ZrNbNi6 (space group Pmm2), (001)-oriented surface, NM calculation by GGA-PBEsol → surface energy σ 2.4 J/m2
Ag6SbF12 (space group R-3), (0001) surface, ending in 3 F over 3 F and 3 Ag by r²SCAN → surface energy σ 0.2 J/m2